Simulation summary

At the PBEsol level, SnC$_{6}$ [P6/mmm] (remark: doubtful: it relaxed to a cell whose proportions differ from the given one's by over 8%) shows a conventional cell volume (7 atoms) of 106.6 Å³.
At the revPBE+D3 level, CsCl-type CsBr [Pm$\bar{3}$m] shows a conventional cell volume of 83.10 Å³, a number of atoms in the cell of 2 and a volume per atom of 41.55 Å³.
At the PBE level, Li$_{2}$Fe$_{3}$TeO$_{8}$ [P6$_{3}$mc] shows a conventional cell volume of 303.7 Å³ and a number of atoms in the cell of 28.
According to r2SCAN+rVV10, C12H4Cl3O5S5 [P-1] has a conventional cell volume of 795.2 Å³ and a number of atoms in the cell of 58.
At the optB86b-vdW level, Cs$_{2}$MgSn$_{3}$Se$_{8}$ [P2$_{1}$2$_{1}$2$_{1}$] shows a conventional cell volume (56 atoms) of 1854 Å³.
According to r2SCAN, Zr$_{2}$Ta$_{3}$Si$_{4}$ [P2$_{1}$/c] has a conventional cell volume of 297.0 Å³ and a number of formula units Z of 2.
According to r2SCAN, OsSbS [P2$_{1}$/c] has a conventional cell volume of 223.9 Å³ and a number of atoms in the cell of 12.
At the rVV10 level, SnHfMoS$_{6}$ [P3m1] shows a conventional cell volume (9 atoms) of 193.9 Å³ and a volume per atom of 21.55 Å³.
At the r2SCAN level, Ta$_{2}$W$_{3}$Mo$_{2}$ [R$\bar{3}$m] shows a conventional cell volume (hexagonal axes) of 342.3 Å³ and a number of formula units Z of 3.
According to rVV10, HfSnS$_{2}$Se$_{2}$ [Cm] has a conventional cell volume (12 atoms) of 303.7 Å³ and a volume per atom of 25.31 Å³.
According to PW91, fluorite-type SrBr$_{2}$ has a conventional cell volume of 413.2 Å³, a number of atoms in the cell of 12 and a volume per atom of 34.44 Å³.
According to PBEsol, BaIrO$_{3}$ [P6$_{3}$/mmc] has a conventional cell volume of 143.5 Å³ and a number of atoms in the cell of 10.
According to r2SCAN, L12 VPd$_{3}$ has a conventional cell volume of 58.24 Å³ and a number of atoms in the cell of 4.
At the PET-OMat-S (machine-learned potential) level, ScHfFe4 [F-43m] shows a conventional cell volume of 337.6 Å³ and a number of formula units Z of 4.
According to HSE06+D3(BJ), ZrS$_{2}$ [R$\bar{3}$m] has a conventional cell volume (hexagonal axes) of 389.4 Å³, a number of formula units Z of 6 and a volume per atom of 21.63 Å³.
According to PBEsol, fluorite-type PtSn$_{2}$ [Fm$\bar{3}$m] has a conventional cell volume (Z = 4) of 268.6 Å³.
According to PBEsol, scheelite-type ScVO$_{4}$ has a conventional cell volume (24 atoms) of 246.8 Å³.
According to r2SCANh, Ca$_{8}$HgGe$_{15}$O$_{40}$ [P1] has a conventional cell volume (64 atoms) of 701.4 Å³.
At the OFR2 level, MgAu2AgAl2 [P-3m1] shows a conventional cell volume (Z = 1) of 99.00 Å³ and a volume per atom of 16.50 Å³.
According to PET-OMat-S (machine-learned potential), GaAl2Bi3 [P3m1] has a conventional cell volume of 404.9 Å³, a number of formula units Z of 2 and a volume per atom of 33.74 Å³.
At the PBEsol level, Li$_{2}$HgSiS$_{3}$Se [Cc] shows a conventional cell volume (32 atoms) of 684.0 Å³.
According to PET-MAD-S 1.6+D3(BJ) (machine-learned potential), Al3AsSb2 [P3m1] has a conventional cell volume (Z = 1) of 161.1 Å³.
At the PBE level, RbTiCl$_{3}$ [P$\bar{6}$m2] shows a conventional cell volume (10 atoms) of 269.8 Å³.
At the r2SCAN level, BeO [P4$_{2}$/mnm] shows a conventional cell volume (8 atoms) of 57.12 Å³.
At the r2SCAN+rVV10 level, LaZnSbO [P4/nmm] shows a conventional cell volume (Z = 2) of 168.7 Å³.
According to MS1, ScTaNb [P3m1] has a conventional cell volume (Z = 1) of 58.07 Å³ and a volume per atom of 19.36 Å³.
At the MACE-MPA-0 (machine-learned potential) level, Cu$_{9}$CoSb$_{2}$ [P$\bar{3}$m1] shows a conventional cell volume of 166.0 Å³ and a number of atoms in the cell of 12.
According to OFR2, Ni$_{3}$Bi [I4/mmm] has a conventional cell volume of 107.3 Å³ and a number of atoms in the cell of 8.
According to r2SCAN, cubic HgTe has a conventional cell volume of 284.6 Å³ and a number of atoms in the cell of 8.
According to r2SCAN+rVV10, NbSi [Pnma] has a conventional cell volume (8 atoms) of 122.2 Å³ and a volume per atom of 15.28 Å³.
At the PBEsol level, CsGeO$_{6}$Cl [P312] shows a conventional cell volume (9 atoms) of 131.8 Å³.
According to r2SCANh, Ga15AlHfSn7O40 [P1] has a conventional cell volume (64 atoms) of 760.3 Å³.